Simulation summary

crystal & space group & theory & mobility of electrons at 900 K by AMSET [cm²/(V s)] & peak power factor with electrons at 900 K by AMSET [μW/(cm K²)] & Seebeck coefficient with 10¹⁹ electrons per cm³ at 900 K by AMSET [μV/K] & peak figure of merit with electrons at 900 K for an assumed lattice & mobility of electrons at 900 K by AMSET along the second-best axis [cm²/(V s)] & rate at which polar phonons scatter electrons in the pure crystal at 900 K [per ps] \\
\hline
stillwellite-type BaBAsO₅ & - & AMSET without the carriers' screening of phonons (r2SCAN's bands fitted to HSE06's, with spin-orbit coupling) & 4 & 1.8 & -352 & 0.14 & 4 & 791.9 \\
monoclinic YBi₃S₆ & P2₁/m, #11 & AMSET without the carriers' screening of phonons (r2SCAN's bands fitted to HSE06's, with spin-orbit coupling) & 2 & 2.1 & -429 & 0.18 & 3 & 504.0 \\